DFT results

Q: What does r²SCAN give for filled skutterudite Os4LaP12 (space group Im-3)?
A: The cell volume V is 533.8 Å³ and the number of formula units Z is 2.